crystal; symmetry; functional; result
In4Ga3N2As5; R3m; DFT (PBEsol); "unit cell volume (hexagonal axes) 929.3 Å³; number of atoms in the cell 42"
Pd2AuIn; P4/mmm; WC; "cell volume V (Z = 1) 65.98 Å³; volume per atom 16.49 Å³"